DFT results

AgAl (P63/mmc) by DFT-LDA -> cell volume V (4 atoms) 63.39 Å³
AlTaO₄ (P2/c) by r2SCAN meta-GGA -> cell volume V 120.5 Å³, number of formula units Z 2, volume per atom 10.04 Å³
Ca₂CdPBi (Cmc2₁) by r2SCAN meta-GGA -> cell volume V (20 atoms) 542.9 Å³
Ge2Sn7C (R3m) by HSE06 hybrid DFT -> cell volume V (hexagonal axes, Z = 3) 858.6 Å³
CuPt-ordered InGaAs₂ by r2SCAN meta-GGA -> cell volume V (hexagonal axes) 307.4 Å³, number of formula units Z 3
Pt4Ag3Sn (I4/mmm) by SG4 -> cell volume V (Z = 2) 256.3 Å³
SrGa2Si2As2 (R-3m) by r²SCAN+rVV10 -> cell volume V (hexagonal axes) 479.4 Å³, number of formula units Z 3, volume per atom 22.83 Å³
AuSb (P21/m) by rev-vdW-DF2 -> cell volume V (Z = 2) 90.44 Å³
Sr₂HgGe (Fm-3m) by r2SCAN meta-GGA -> cell volume V (16 atoms) 476.5 Å³, volume per atom 29.78 Å³
CdFeO₂ (P4/mmm) by rev-vdW-DF2 -> cell volume V (4 atoms) 46.99 Å³, volume per atom 11.75 Å³
Cs₂Na₃LiP₂ (Pm) by HSE06 hybrid DFT -> cell volume V 242.8 Å³, number of formula units Z 1
Zn6STe5 (P1) by MACE-MPA-0 (machine-learned potential) -> cell volume V 336.6 Å³, number of formula units Z 1, volume per atom 28.05 Å³
Li₂Rh₃B₂ (Pbam) by DFT (PBE) -> cell volume V 156.4 Å³, number of formula units Z 2
Ni₂BiSb (Amm2) by r2SCAN meta-GGA -> cell volume V 141.5 Å³, number of formula units Z 2
Pd (Fm-3m) by r²SCAN+rVV10 -> cell volume V 58.88 Å³, number of atoms in the cell 4
Pb₃SnS₄ (P4/mmm) by DFT-LDA -> cell volume V 195.2 Å³, number of formula units Z 1
V₃Au₅ (Amm2) by r2SCAN meta-GGA -> cell volume V 264.3 Å³, number of atoms in the cell 16, volume per atom 16.52 Å³
PtPb (P6₃/mmc) by DFT-LDA -> cell volume V (Z = 2) 85.40 Å³
In₂SbBi (P-4m2) by DFT (PBEsol) -> cell volume V 145.1 Å³, number of atoms in the cell 4
Cs₃LiGe₄ (Pnma) by r2SCAN meta-GGA -> cell volume V 1135 Å³, number of formula units Z 4
Ge₉C (R3m) by GFN1-xTB (tight binding) -> cell volume V (hexagonal axes, 30 atoms) 661.4 Å³, volume per atom 22.05 Å³
YSc₂In₃Se₆ (C2/m) by r²SCAN+rVV10 -> cell volume V (Z = 2) 624.0 Å³
Ca4PdAu2Ag (R-3m) by PET-OMat-S (machine-learned potential) -> cell volume V (hexagonal axes, 24 atoms) 579.4 Å³
Nb₂Se (I4/mmm) by optB86b-vdW -> cell volume V (12 atoms) 244.0 Å³